{"formula": "low quartz (silicon dioxide)", "case": "pair made of a nitrogen-for-oxygen substitution and a zirconium-for-silicon substitution", "xc": "HSE06", "binding energy of the complex (p-type limit, EF = Ev, positive means attraction) [eV]": 1.66, "binding energy of the complex (EF = Ev + Eg/2, positive means attraction) [eV]": -0.16, "binding energy of the complex (n-type limit, EF = Ec, positive means attraction) [eV]": -0.44, "binding energy of the complex (neutral defects, positive means attraction) [eV]": -0.34}
{"formula": "CdPdRh2O6", "sg": "Cmmm", "xc": "r2SCAN", "net magnetization [Bohr magnetons per atom]": 0.16}
{"formula": "(010)-oriented YScFe2CGe2 surface", "sg": "Cm, no. 8", "case": "5.8 Å thick", "xc": "PBEsol", "electronic DOS in a window of about ±0.2 eV centered on the Fermi energy [states/eV per atom]": 0.851, "degree of spin polarisation around EF [%]": -8.20, "highest spin moment of any atom [Bohr magnetons]": 0.716}
{"formula": "intermetallic Co3Pt4Cu5", "sg": "P3m1, no. 156", "case": "under uniaxial strain of +1.5% in the [11-20] direction", "xc": "HSE06", "calculated band gap Eg [eV]": 0.00}